Computed values

zinc-blende ZnS (F-43m), Cl on S's site next to interstitial H | DFT-HSE06 | metastable E(+1/0) - E$_{VBM}$ 0.77 eV | metastable E$_{CBM}$ - E(+1/0) 2.60 eV
4H-carborundum, H at an interstitial site adjacent to Ti incorporated on the Si sublattice | DFT-HSE06 | metastable E(+1/0) - E$_{VBM}$ 2.11 eV | metastable E$_{CBM}$ - E(+1/0) 1.03 eV | metastable E(0/-1) - E$_{VBM}$ 1.56 eV | metastable E$_{CBM}$ - E(0/-1) 1.58 eV
beta-trisilicon tetranitride, Mg incorporated on the Si sublattice adjacent to C incorporated on the Si sublattice | DFT-HSE06 (remark: some electrons of C_Si–Mg_Si(-4) may be the host's own; C_Si–Mg_Si(-4) may not be converged) | metastable E(-3/-4) - E$_{VBM}$ 4.98 eV | metastable E$_{CBM}$ - E(-3/-4) 0.80 eV
cubic cadmium(II) telluride, H at an interstitial site adjacent to a Cd monovacancy | DFT-HSE06 | metastable E(+1/0) - E$_{VBM}$ 0.43 eV | metastable E$_{CBM}$ - E(+1/0) 1.09 eV | metastable E(0/-1) - E$_{VBM}$ 0.15 eV | metastable E$_{CBM}$ - E(0/-1) 1.36 eV